First-principles data

1. L21 MnCo₂Si, +0.8% isotropic strain within the (001) plane: PET-OMat-S (machine-learned potential) E_strain 1.026 meV/atom, half-trace of the in-plane stress tensor (compression negative) 1.921 GPa
2. orthorhombic AlBNP in Pmm2, no. 25, under uniaxial strain of +2.4% in the [001] direction: PET-MAD-S 1.6 (machine-learned potential) (remark: doubtful: it relaxed to a cell whose proportions differ from the given one's by over 8%) E_strain 4.084 meV/atom, axial stress under uniaxial loading (tensile positive) 4.680 GPa
3. tetragonal ordered MgSe₀.₅S₀.₅ in P4̄m2, no. 115, -3% uniaxial deformation along [100], cell otherwise fixed: PBEsol+D3(BJ) E_strain 6.107 meV/atom, axial stress under uniaxial loading (tensile positive) -2.615 GPa
4. orthorhombic Ca₃Ti₂O₇ in Cmc2₁, no. 36, +1.5% isotropic strain within the (001) plane: r2SCAN meta-GGA E_strain 4.302 meV/atom, half-trace of the in-plane stress tensor (compression negative) 3.970 GPa
5. NiSi2 in Fm-3m, +6.75% shear strain between [110] and [001]: MACE-MPA-0 (machine-learned potential) E_strain 10.80 meV/atom, τ 3.801 GPa
6. monoclinic Mg₂BeHgZn₂Te₆ in C2, no. 5, [100], [010] shear strain component = +2.25%: DFT (PBEsol) E_strain 1.041 meV/atom, τ 0.503 GPa